Computed values

Within HSE06, C14H15IO4S [P-1] is found to have a calculated bandgap energy of 4.36 eV.

Within HISS+SOC, BaLa2YRu [P4/mmm] is found to have a calculated bandgap energy of 0.00 eV.